formula; symmetry; functional; result
MnTa2W2Cr; C2/m; PBEsol; volume of the unit cell (Z = 2) 180.7 Å³
BaCu2As2; I4/mmm; PBEsol; "volume of the unit cell 199.9 Å³; number of atoms in the cell 10"
marcasite FeTe2; Pnnm; AM05; "volume of the unit cell 121.6 Å³; number of atoms in the cell 6; volume per atom 20.27 Å³"
TaRhNiZn; I-4m2; WC; "volume of the unit cell (8 atoms) 108.7 Å³; volume per atom 13.59 Å³"